First-principles data

crystal & symmetry & functional & compression modulus [GPa] \\
\hline
NaO$_2$Ti & C2/m & r²SCAN+U & 114 \\
MnNb$_3$ & Pm$\bar{3}$n & r2SCAN & 158 \\
CaFe$_4$La$_3$O$_{12}$ & Pm & r²SCAN+U & 173 \\
Ta$_2$TiW$_5$ & Pm & MACE-MPA-0 (machine-learned potential) & 280 \\